DFT results

1. monoclinic Ca₅N₂S₂ (C2/m): r²SCAN shifted to the HSE06 gap calculated absorption onset relative to the band gap 0.28 eV, direct absorption onset at α = 10 μm⁻¹ 3.26 eV, direct contribution to the absorption coefficient at 589 nm 0.00 per μm, ideal PCE at 0.5 μm absorber thickness (direct transitions only) 10.1 %
2. monoclinic BiAsSe₃ (P2₁/m): r²SCAN+rVV10 distance to the convex hull 133 meV/atom, E_coh 2.90 eV/atom, crystal density 5.61 g/cm^3, ΔE_f with SOC -0.100 eV/atom
3. cubic ordered Ga₀.₇₅Al₀.₂₅P (P-43m), hydrogen at an interstitial site, in the growth limit that most favours this defect: r²SCAN with HSE06 band edges defect formation energy at mid-gap 2.16 eV
4. In2PSb (Pmc21): PET-MAD-S 1.6 (machine-learned potential) volume per atom 30.0 Å3/atom